- V3CrSe8 (space group No. 166): DFT (r2SCAN) magnetic moment 5.45 μB per formula unit
- Fe3Pb (space group No. 194): hybrid DFT (HSE06) (remark: another spin order may be lower) magnetic moment 8.86 μB/formula unit
- Na4Ag2VCl8 (space group I4/mmm): r2SCAN+rVV10 (remark: the magnetic order is undecided) net moment per formula unit 0.00 μB
- Bi14SnTcAs8S12 (space group No. 6): DFT (r2SCAN) net moment per formula unit 0.00 μB
- SrNiCO4 (space group Ccc2): DFT (r2SCAN) total spin moment 0.00 μB/formula unit
- Cu16B15PS32 (space group P-4): r2SCANh total magnetic moment 0.00 μB per formula unit
- Cs2ThUTe6 (space group No. 225): r2SCAN+rVV10 (remark: the magnetic order is undecided) net moment 0.83 μB/formula unit
- Hf3GeO8 (space group P-1): DFT (r2SCAN) total spin moment per formula unit 0.00 μB